DFT results

[r2SCAN] FeLaSi (P4/nmm): rms vibrational amplitude of lanthanum along a single axis at T = 0 K = 0.038 angstrom, rms vibrational amplitude of iron along a single axis at T = 0 K = 0.047 angstrom, rms vibrational amplitude of silicon along a single axis at T = 0 K = 0.052 angstrom
[r2SCAN] CGe12Si3 (P3m1): min. optical phonon freq. at Γ (imag. as negative) = 37.78 cm^-1
[r2SCAN] SrZnOS (Cmc21), at 300 K: lattice thermal conductivity = 5.3 W m⁻¹ K⁻¹, isotopically pure lattice thermal conductivity = 5.3 W m⁻¹ K⁻¹, κ_lat (grain size 100 nm) = 3.6 W m⁻¹ K⁻¹, lattice thermal diffusivity α_L = 2.8 mm²/s, isochoric heat capacity Cv = 1.88 MJ/(m³ K), heat-capacity-weighted anharmonic phonon linewidth as a percentage of frequency = 1.8
[Meep, on r2SCAN] WCaB4 (Pbam): photomask dense-line image contrast = 97.8 %, best focus (BF) difference between two pitches on the photomask = 5.4 nm